Calculated properties

At the rev-vdW-DF2 level, Bi₃SbTe₂ (C2/c) shows a magnetic moment of 0.00 μB per formula unit. At the r2SCAN+rVV10 level, VMn2Al (I4/mmm) (remark: doubtful; another spin order may be lower) shows a magnetic moment of 4.18 μB per formula unit.